DFT results

Within DFT (LDA), monoclinic Na2In2SiS6 (#9) is found to have a lattice constant a of 11.850 Å, a lattice constant b of 7.657 Å, a lattice constant c of 12.031 Å and a cell angle β of 108.96 degrees.